Calculated properties

compound  space group  functional  onset of interband transitions [eV]  αs (opaque sample) [%]  daylight transmittance of a 10 nm film [%]  spectral width of the hyperbolic regime [eV]  average interband ε₂ between 800 and 2500 nm
BaSr₂AsN  P4/mmm  r²SCAN+rVV10  1.17  71  53  0.00  1.0
tin(II) sulfide  P6₃mc  r²SCAN+rVV10  1.82  68  46  0.00  0.20